formula	symmetry	method	remark	result
C4H16Fe3N4Se4	C2/c	HSE06 hybrid DFT	-	theoretical least direct gap 2.25 eV
Tm3SbO7	Cmcm	HSE06 hybrid DFT	4f levels left out	theoretical least direct gap 5.09 eV; theoretical band gap with spin-orbit coupling 4.78 eV; theoretical least direct gap with spin-orbit coupling 5.09 eV